- rhombohedral Bi<sub>2</sub>GeTe<sub>4</sub> (R-3m), holes: r²SCAN + spin-orbit coupling (remark: The undoped crystal's own electrons and holes change the coefficient by 10 μV/K or more up to 10¹⁹ per cm³ at 300 K, up to 10²⁰ at 600 K and up to 10²⁰ at 900 K, and the second set's often at heavier doping and lower temperature too. Those values hang on the gap, and on giving electrons and holes the same relaxation time. r2SCAN usually makes a gap too narrow. HSE06 gives these bands a gap of 0.07 eV) Seebeck coefficient (1e+18 cm⁻³ doping, 900 K) 66 μV/K, Seebeck coefficient (1e+19 cm⁻³ doping, 900 K) 88 μV/K, Seebeck coefficient (1e+20 cm⁻³ doping, 900 K) 199 μV/K, Seebeck coefficient (1e+21 cm⁻³ doping, 900 K) 123 μV/K
- monoclinic ScHf<sub>2</sub>Fe<sub>4</sub>Si<sub>4</sub> (C2/m): DFT (r2SCAN) electron occupation of the 3p subshell per silicon atom 3.1, Si 3p-band center vs. E<sub>F</sub> (occupied states) -3.63 eV